Crystal & Symmetry & Functional & Re(ε) at 633 nm & ε″(633 nm) \\
\hline
TiFe2B4 & Immm, #71 & r²SCAN & 3.1 & 21 \\
Sc3Ru2Rh & P4/mmm, #123 & r²SCAN & 2.3 & 10 \\
AgMn2S4 & Fd-3m & r²SCAN & 3.4 & 6.9 \\
La2RhAs2 & P6_3/mmc, #194 & r²SCAN+rVV10 & 4.2 & 10 \\
Cu2Au6In & C2/m, #12 & r²SCAN & -12 & 5.6 \\
Li2IrGa & F-43m, #216 & r²SCAN & -9.6 & 16 \\
Ca2CuGa & P2_1/m, #11 & r²SCAN & -8.1 & 9.6 \\
PtO(PO4) & C2/c, #15 & r²SCAN & 4.1 & 1.1 \\